DFT results

Cu<sub>8</sub>Ga<sub>7</sub>AsO<sub>16</sub> [C2/m] was studied in r²SCANh, where its volume of the conventional unit cell equals 710.4 Å³, its number of formula units Z equals 2 and its volume per atom equals 11.10 Å³.

FeCoNi [P3m1] was studied in DFT-PBE, where its volume of the conventional unit cell equals 33.59 Å³ and its number of formula units Z equals 1.